With PBEsol on HSE06 bands with spin–orbit coupling, we obtain for TiSi3C4 (P3m1) (uniaxially strained by +2.4% along [1-100]) an orientation-averaged mobility of holes at 300 K of 175.6 cm² V⁻¹ s⁻¹, a hole mobility along the stress direction at 300 K of 81.51 cm² V⁻¹ s⁻¹ and an average hole mobility perpendicular to the stress at 300 K of 222.6 cm² V⁻¹ s⁻¹.